Calculated properties

With r²SCAN with HSE06's shift, we obtain for glassy Si-Ge-Sr-O (cation ratio Si:Ge:Sr = 70:20:10) (remark: a learned potential made the glass) a calculated Tauc gap of 5.683 eV and a refractive index at 633 nm of 1.547.
With r²SCAN with HSE06's shift, we obtain for amorphous Ge60Ta40 oxide (remark: a learned potential made the glass) a calculated Tauc gap of 5.068 eV and a refractive index at 633 nm of 1.842.
Calculations on glassy Ta-Pb-Nb-O (cation ratio Ta:Pb:Nb = 58:36:6) with r²SCAN with HSE06's shift (remark: a learned potential made the glass) yield a calculated Tauc gap of 4.051 eV and a refractive index at 633 nm of 2.159.
With r²SCAN with HSE06's shift, we obtain for amorphous Zr56Ti19Ta15Al10 oxide (remark: a learned potential made the glass) a calculated Tauc gap of 4.575 eV and a refractive index at 633 nm of 2.148.
Calculations on glassy Si₂₃.₁Y₁₂.₄Al₅.₈O₂₉.₄N₂₉.₄ with r²SCAN with HSE06's shift (remark: a learned potential made the glass) yield a calculated Tauc gap of 4.49 eV and a refractive index at 633 nm of 1.955.
With r²SCAN with HSE06's shift, we obtain for amorphous Ge29Si28Te43 (remark: a learned potential made the glass; this method failed a lab check: Tauc gap, between like materials) a calculated Tauc gap of 0.790 eV.
With r²SCAN with HSE06's shift, we obtain for glassy Si₃₄.₇B₅.₂O₂₅.₈N₃₄.₃ (remark: a learned potential made the glass) a calculated Tauc gap of 5.055 eV and a refractive index at 633 nm of 1.792.
With r²SCAN with HSE06's shift, we obtain for glassy Al-doped SiO₂ (20 cation % Al) (remark: a learned potential made the glass) a calculated Tauc gap of 7.054 eV and a refractive index at 633 nm of 1.480.